| Crystal | Symmetry | Method | Volume of the conventional unit cell (hexagonal axes, Z = 3) [Å³] |
|---|---|---|---|
| SrTiO$_3$ | R3m, No. 160 | DFT-PBE | 185.0 |